Calculated properties

Calculations on Zn4P6ON12 in I-43m with DFT-r2SCAN yield a principal EFG component Vzz at the O site of 0.00 ×10²¹ V/m², a principal EFG component Vzz at the N site of -5.89 ×10²¹ V/m², an electric field gradient asymmetry η at the nitrogen nucleus of 0.70, a modulus of the nitrogen nuclear quadrupole coupling e²Qq/h of 2.91 MHz and a highest zero-field quadrupole resonance frequency of the N nuclei of 2.69 MHz.
Calculations on SrAu10In intermetallic in Pmmm with DFT-r2SCAN yield a volume-specific absorption cross-section σ_abs/V of a small sphere in H₂O (400–700 nm) of 24 μm²/μm³ and a volume-specific absorption cross-section σ_abs/V of a small sphere in H₂O (700–1350 nm) of 4.8 μm²/μm³.